Calculated properties

crystal, symmetry, case, method, remark, result, measured
Cu3Ni3Sn2, "Pm, #6", -2.4% biaxial strain in the (010) plane, PBEsol+DMFT, -, Sommerfeld parameter γ 9.528 mJ/(mol K²), -
CoGeTe3, "R-3, #148", -, r2SCAN+rVV10, -, constant-volume heat capacity at 50 K 44.5 J/(mol K); constant-volume heat capacity at 100 K 85.0 J/(mol K); constant-volume heat capacity at 200 K 111.5 J/(mol K); constant-volume heat capacity at 298 K 118.5 J/(mol K); constant-volume heat capacity at 600 K 123.0 J/(mol K); constant-volume heat capacity at 1000 K 124.0 J/(mol K), -
GeC3, Imm2, -, r²SCAN, -, direction-averaged CLTE at 300 K 2.693 ×10⁻⁶ K⁻¹; mode-averaged Grüneisen parameter at T = 300 K 0.876; heat capacity C_p at 300 K 50.40 J/(mol K); S at 298.15 K 34.672 J/(mol K), -
ScHf3Rh4, Pmmm, -, r²SCAN, -, E_above_hull 43 meV/atom; E_coh per atom 6.54 eV/atom; density of states at the Fermi level 0.70 per eV per atom; γ_band 13.20 mJ/(mol K²); density 12.02 g/cm3; DFT+SOC formation energy -0.940 eV/atom, -
SrRhSi6, "P4/mmm, #123", on the lattice of SrRhAl6, PBEsol+DMFT, "doubtful: a control may not isolate what it is meant to, or may not be quite as described", Sommerfeld parameter γ 6.168 mJ/(mol K²), -
CdRuPdIn, F-43m, -, PBEsol+DMFT, -, Sommerfeld parameter γ 6.116 mJ/(mol K²), -
Sc4ZrCo5, "P4/mmm, #123", -, r²SCAN, -, E_above_hull 9 meV/atom; E_coh per atom 4.85 eV/atom; density of states at the Fermi level 0.36 per eV per atom; γ_band 8.5 mJ/(mol K²); density 5.98 g/cm3, -
Eu2Pt4AlSi3, "P-4m2, #115", -, r²SCAN, -, E_above_hull 5 meV/atom; E_coh per atom 5.56 eV/atom; density of states at the Fermi level 0.76 per eV per atom; γ_band 18.0 mJ/(mol K²); density 11.01 g/cm3; DFT+SOC formation energy -1.088 eV/atom, -
BiNi2InO6, "R3, #146", -, r2SCAN+U, -, constant-volume heat capacity at 50 K 26 J/(mol K); constant-volume heat capacity at 100 K 77 J/(mol K); constant-volume heat capacity at 200 K 157 J/(mol K); constant-volume heat capacity at 298 K 197 J/(mol K); constant-volume heat capacity at 600 K 234 J/(mol K); constant-volume heat capacity at 1000 K 244 J/(mol K), -
BiGeS4, P21212, -, "PET-MAD, harmonic, at constant volume, on a structure that the potential relaxed and DFT didn't", -, "constant-volume heat capacity C_V at 298 K (MLIP, harmonic approximation) 135.6 J/(mol K)", -
Mg2Pd3Au, Cmmm, -, r²SCAN, -, E_above_hull 0.0 meV/atom; E_coh per atom 3.80 eV/atom; density of states at the Fermi level 0.24 per eV per atom; γ_band 3.48 mJ/(mol K²); density 9.90 g/cm3; DFT+SOC formation energy -0.611 eV/atom, -
PdTl, "P63/mmc, #194", -, first-order quasi-harmonic phonons in HSE06 (with r2SCAN's k-mesh correction), -, average linear thermal expansion coefficient at 300 K (HSE06) 16.0 ×10⁻⁶ K⁻¹; mean linear thermal expansion coefficient from 300 to 1000 K calculated with HSE06 16.3 ×10⁻⁶ K⁻¹; thermodynamic Grüneisen parameter at 300 K calculated with the HSE06 hybrid functional 2.00; (∂P/∂T)_V at 300 K (HSE06) 3.75 MPa/K; Reuss bound on the bulk modulus at 300 K calculated with the HSE06 hybrid functional 73.5 GPa; HSE06 isobaric heat capacity at 300 K 50.8 J/(mol K), -
La6Sb3AsP2, "C2/m, #12", -, r2SCAN+rVV10, -, E_above_hull 26 meV/atom; E_coh per atom 5.31 eV/atom; density of states at the Fermi level 0.07 per eV per atom; γ_band 2.0 mJ/(mol K²); density 5.89 g/cm3; DFT+SOC formation energy -1.650 eV/atom, -
VNiIrPt, "Pmmm, #47", -, PBEsol+DMFT, -, Sommerfeld parameter γ 14.472 mJ/(mol K²), -
ScV6Ge6, "P6/mmm, #191", -, "a learned potential, harmonic, at constant volume, without any electrons' part, on a structure that the potential relaxed and DFT didn't", -, "constant-volume heat capacity C_V at 298 K (MLIP, harmonic approximation) 294 J/(mol K)", -
cinnabar-type mercuric selenide (HgSe), "P3221, #154", -, r²SCAN, -, S at 298.15 K 100.66 J/(mol K), HgSe (F-43m): standard entropy 22.5 cal/(mol K) (298 K)
PdCoNi4, "Pmmm, #47", -, PBEsol+DMFT, -, Sommerfeld parameter γ 135.24 mJ/(mol K²), -
Ti2CoCu, Fm-3m, -, r²SCAN, -, E_above_hull 60 meV/atom; E_coh per atom 4.71 eV/atom; density of states at the Fermi level 0.44 per eV per atom; γ_band 4.16 mJ/(mol K²); density 6.52 g/cm3, -
Cu2MnGaS4, "I-42m, #121", -, r²SCAN, -, E_above_hull 8 meV/atom; E_coh per atom 3.92 eV/atom; density of states at the Fermi level 0.41 per eV per atom; γ_band 7.76 mJ/(mol K²); density 4.18 g/cm3, -
LaZn2, "Imma, #74", -, r²SCAN, -, phonon contribution to the entropy (T = 50 K) 20.1 J/(mol K); phonon contribution to the entropy (T = 100 K) 54.3 J/(mol K); phonon contribution to the entropy (T = 200 K) 100.5 J/(mol K); phonon contribution to the entropy (T = 298 K) 129.3 J/(mol K); phonon contribution to the entropy (T = 600 K) 180.9 J/(mol K); phonon contribution to the entropy (T = 1000 K) 219.0 J/(mol K), -
YNi3Ga2, "Cmmm, #65", -, r²SCAN, -, E_above_hull 33 meV/atom; E_coh per atom 4.49 eV/atom; density of states at the Fermi level 0.72 per eV per atom; γ_band 10.14 mJ/(mol K²); density 7.69 g/cm3, -
ErCu6Al6, "Immm, #71", -, "r2SCAN, quasi-harmonic to first order, at constant pressure, with the electrons' part, if any", -, heat capacity at constant pressure at 300 K (r2SCAN) 306 J/(mol K), -
Mn2CoZnN, P4/mmm, -, r²SCAN, -, E_above_hull 71 meV/atom; E_coh per atom 3.77 eV/atom; density of states at the Fermi level 0.34 per eV per atom; γ_band 3.95 mJ/(mol K²); density 7.08 g/cm3, -
NbMo, "Cmmm, #65", -, r²SCAN, -, E_above_hull 49 meV/atom; E_coh per atom 6.11 eV/atom; density of states at the Fermi level 0.59 per eV per atom; γ_band 2.80 mJ/(mol K²); density 9.41 g/cm3, "Nb0.5Mo0.5 (alloy, bcc, Im-3m): Sommerfeld coefficient 2.01 mJ/(mol K²)"
Sc2Zr2Co3, I213, -, r²SCAN, -, E_above_hull 193 meV/atom; E_coh per atom 4.91 eV/atom; density of states at the Fermi level 0.70 per eV per atom; γ_band 11.55 mJ/(mol K²); density 6.19 g/cm3, -
NbMoO4, "I-4m2, #119", -, PBEsol+DMFT, -, Sommerfeld parameter γ 4.896 mJ/(mol K²), -
BaAu10In, "Pmmm, #47", -, r²SCAN, -, E_above_hull 38 meV/atom; E_coh per atom 3.48 eV/atom; density of states at the Fermi level 0.35 per eV per atom; γ_band 9.8 mJ/(mol K²); density 14.37 g/cm3; DFT+SOC formation energy -0.257 eV/atom, -
TiNi2Al2, "R3m, #160", -, PBEsol+DMFT, -, Sommerfeld parameter γ 10.370 mJ/(mol K²), -
Li4Sr3Sb4, "Immm, #71", -, r2SCAN+rVV10, -, E_above_hull 0.0 meV/atom; E_coh per atom 3.18 eV/atom; density of states at the Fermi level 0.10 per eV per atom; γ_band 2.5 mJ/(mol K²); density 4.55 g/cm3; DFT+SOC formation energy -1.041 eV/atom, "density 4.52 g/cm³ (single crystal, measured density)"
LaCrIrO6, "P-31c, #163", -, r2SCAN+U, -, phonon contribution to the entropy (T = 50 K) 16.2 J/(mol K); phonon contribution to the entropy (T = 100 K) 50.4 J/(mol K); phonon contribution to the entropy (T = 200 K) 120.6 J/(mol K); phonon contribution to the entropy (T = 298 K) 181.8 J/(mol K); phonon contribution to the entropy (T = 600 K) 316.8 J/(mol K); phonon contribution to the entropy (T = 1000 K) 425.7 J/(mol K), -
In2Si2O7, C2/m, -, "r2SCAN, harmonic, at constant volume", -, r2SCAN harmonic phonon heat capacity at 298 K 186 J/(mol K), -
zinc chromite (ZnCr2O4), "Fd-3m, #227", -, r2SCAN+U, -, constant-volume heat capacity at 50 K 9.8 J/(mol K); constant-volume heat capacity at 100 K 37.8 J/(mol K); constant-volume heat capacity at 200 K 93.1 J/(mol K); constant-volume heat capacity at 298 K 126.0 J/(mol K); constant-volume heat capacity at 600 K 159.6 J/(mol K); constant-volume heat capacity at 1000 K 168.7 J/(mol K), heat capacity 143.36 J/(mol K) (298 K)